Calculated properties

Q: What does r²SCAN give for Ca2Ag3Sn [Fmmm]?
A: The electronic density of states N(E_F) with SO coupling is 0.32 per eV per atom.